Simulation summary

When trigonal InGa5N6 (P3m1) is calculated with DFT-PBEsol, the min. optical phonon freq. at Γ (imag. as negative) is 61.14 cm-1.
We ran r²SCAN+rVV10 on Sc2Si2O7(110) deposited on monoclinic ZrO2(110) and found that its interfacial work of separation is 1.84 J/m², its shortest distance across the interface is 2.04 Å and its interface dipole is 1.14 eV.
We ran r²SCAN+rVV10 on the (021) surface of Sn8Si4TeSe5S10 (P1) and found that its surface energy γ is 0.27 J/m².
We ran DFT-r2SCAN on NiPt5In2 (I4/mmm) and found that its density is 16.67 g/cc, its energy relative to competing phases is 27 meV per atom, its E_coh per atom is 5.12 eV per atom and its electronic density of states at the Fermi level N(EF) is 0.61 per eV per atom.
When orthorhombic YTeAt (Pmmn) is calculated with r²SCAN shifted to the HSE06 gap + spin-orbit coupling, the real part of the refractive index for E ∥ a at 589 nm is 3.17, the refractive index nb at 589 nm is 3.25 and the RI at 589 nm (along c) is 2.81.
When rhombohedral SiPF (R3m) is calculated with r²SCAN+rVV10, the electron density-of-states effective mass is 2.7 m₀, the NC (300 K) is 1.1e+20 per cm³, the spacing of the two lowest CBs is 0.74 eV, the hole eff. mass is 1.0 m₀, the hole density-of-states effective mass is 5.5 m₀ and the effective density of states at the valence band edge at 300 K is 3.3e+20 per cm³.
We ran DFT-r2SCAN on NiPd6Cu2 (Fmmm) and found that its relative change in magnetic moment per unit volumetric strain, (dM/M)/(dV/V) is 0.23 and its bulk modulus under hydrostatic loading is 177 GPa.
When tetragonal SrAuF4 (I4/mcm) (temp. 300 K) is calculated with DFT-r2SCAN, the median heat-carrier MFP is 35 nm, the median group velocity of heat-carrying phonons is 1.9 km s⁻¹ and the κ-weighted median phonon relaxation time is 16 ps.
We ran r²SCAN+U on monoclinic YMn4Am3O12 (Pm) and found that its Drude plasma frequency is 0.19 eV, its root-mean-square Fermi velocity is 0.88 ×10⁵ m/s, its lowest plasma frequency ωp is 0.11 eV, its maximum Drude plasma frequency is 0.27 eV, its ρλ product along the best axis is 765 ×10⁻¹⁶ Ω m² and its spin polarisation of the current is -53 %.
When orthorhombic LaRh2Pt3 (Cmmm) is calculated with DFT-r2SCAN, the shear modulus is 80.9 GPa, the Young's modulus E is 213 GPa, the Poisson ratio (ν) is 0.32, the density is 14.2 g/cc, the bulk modulus under hydrostatic loading is 191 GPa and the universal elastic anisotropy index is 0.20.
When monoclinic AgBS2 (P2_1) is calculated with DFT-r2SCAN, the average volume per atom is 19.1 A^3/atom.
We ran DFT-PBEsol on orthorhombic KNaCa2F2Br4 (Amm2) and found that its formation enthalpy is -2.49 eV per atom.
We ran DFT-r2SCAN on tetragonal CaPdZnGa2 (I-4m2) and found that its Vzz(Ca) is 0.05 ×10²¹ V/m², its electric field gradient asymmetry η at the calcium nucleus is 0.00, its magnitude of e²qQ/h at the Ca site is 0.049 MHz, its frequency of the uppermost Ca NQR line is 0.011 MHz, its Vzz(Zn) is 0.29 ×10²¹ V/m² and its electric field gradient asymmetry η at the zinc nucleus is 0.00.
When monoclinic Li3Ag2NpS6 (C2/m) is calculated with DFT-r2SCAN, the Np-projected spin moment magnitude from a calculation with spin-orbit coupling is 1.64 μB and the S-projected spin moment magnitude from a calculation with spin-orbit coupling is 0.14 μB.
We ran DFT-r2SCAN on orthorhombic LaMnC2 (Amm2) and found that its interband contribution to ε2 at 3 eV is 12 and its interband contribution to ε2 at 5 eV is 6.5.
When the (103) surface of UCu2Si2 (I4/mmm) (ending in Cu over Si) is calculated with DFT-r2SCAN, the vertical relaxation of surface copper (negative towards the centre of the slab) is -0.32 Å.
We ran DFT-HSE06 on cubic Ag3AsSe4 (P-43m) (-2.4% biaxial strain parallel to (111)) and found that its min. optical phonon freq. at Γ (imag. as negative) is -26.36 cm-1.
When triclinic Li8Nb2O9 (P-1) is calculated with DFT-r2SCAN, the shear modulus is 71.0 GPa, the Young's modulus E is 174 GPa, the Poisson ratio (ν) is 0.23, the density is 3.56 g/cc, the bulk modulus under hydrostatic loading is 106 GPa and the universal elastic anisotropy index is 0.26.
When hexagonal HoPdZn (P-62m) is calculated with DFT-r2SCAN, the CIELAB lightness L* is 77, the a* (CIELAB colour) is 7, the CIELAB b* is 4 and the C* value in CIELAB color space is 8.
When Nb3Au(100) deposited on Cu3Al(001) is calculated with r²SCAN+rVV10, the interfacial work of separation is 3.50 J/m², the shortest distance across the interface is 2.56 Å and the junction contact potential is -0.28 eV.
We ran PBEsol + spin-orbit coupling on HfCuSi2 (P4/nmm) and found that its energy below which phonons contribute half of the electrical resistivity at 77 K is 15 meV.
We ran DFT-PBEsol on tetragonal FeS (P4/nmm) and found that its total magnetic moment per atom is 0.00 μB per atom.
We ran PET-OMat-S (machine-learned potential) on tetragonal MnAlSn (P4/nmm) and found that its min. optical phonon freq. at Γ (imag. as negative) is 89.98 cm-1.
We ran r²SCAN+rVV10 with HSE06 band edges on an Au(111)/OsP2(001) stack (remark: this method failed a lab check: a barrier's change between two metals on one substrate) and found that its electron Schottky barrier is 0.819 eV and its hole Schottky barrier is 0.557 eV.